DFT results

Crystal	Space group	Case	Functional	Shear modulus G [GPa]	E-modulus [GPa]
Cu$_{2}$NiMnO$_{4}$	P2/m, monoclinic	-	r2SCAN+U	56	151
Gd$_{2}$Au$_{2}$Sn	P4$_{2}$/mnm, tetragonal	-	r2SCAN meta-GGA	33	87
Bi$_{2}$HgTe$_{3}$	R$\bar{3}$m, rhombohedral	-	r2SCAN+rVV10	13	32
Cs2BiNbO6	C2/m	-	r2SCAN meta-GGA	20	55
KAgNpS3	Cmcm	-	r2SCAN meta-GGA	19.2	48
Tb2Ti2O5S2	I4/mmm	-	DFT (PBE)	61	160
TlAsTe$_{2}$	R$\bar{3}$m, rhombohedral	-	r2SCAN+rVV10	24	59
CrRu$_{2}$Ir$_{5}$	Cmmm, orthorhombic	-	DFT (PBE)	211	517
C14 WBe2	P63/mmc	-	r2SCAN meta-GGA	185	438
YbPdIn$_{2}$	Cmcm, orthorhombic	-	r2SCAN meta-GGA	29	78
HoScS$_{2}$	R$\bar{3}$m, rhombohedral	-	DFT (PBE)	46	120
MnFePd$_{2}$	I4/mmm, tetragonal	-	r2SCAN meta-GGA	57	152
MgWRh$_{6}$	Fm$\bar{3}$m, cubic	-	r2SCAN meta-GGA	136	347
Na$_{3}$ICl$_{2}$	C2/c, monoclinic	-	DFT (PBE)	4.4	12
RbAu$_{2}$	P6/mmm, hexagonal	-	r2SCAN meta-GGA	12	33
Sc$_{2}$HfCu$_{2}$P$_{4}$	P$\bar{3}$m1, trigonal	NSP calculation	r2SCAN meta-GGA	67	169
L21 DyAu2In	-	-	DFT (PBE)	22.1	61
AlTiTaO$_{6}$	P4$_{2}$nm, tetragonal	-	r2SCAN meta-GGA	128	325
W$_{2}$Pt$_{6}$In$_{2}$P	P4/mmm, tetragonal	NSP calculation	r2SCAN meta-GGA	59	162
Li$_{2}$GeVO$_{5}$	P4/nmm, tetragonal	-	r2SCAN meta-GGA	56	143
Lu$_{2}$PbTe	R$\bar{3}$m, rhombohedral	NSP calculation	r2SCAN meta-GGA	36	90
Cr$_{2}$TiO$_{6}$	P4$_{2}$/mnm, tetragonal	-	DFT (PBE)	109	281
GdB$_{2}$C	Pmma, orthorhombic	-	r2SCAN meta-GGA	122	290
monoclinic ruthenium tetraphosphide	-	NSP calculation	r2SCAN meta-GGA	115	277